{"compound": "Zn3Cd2Te2O3", "space_group": "P1, triclinic", "method": "PBEsol", "minimum optical phonon frequency ω_min at the Γ point (imaginary modes negative) [cm^-1]": 61.03}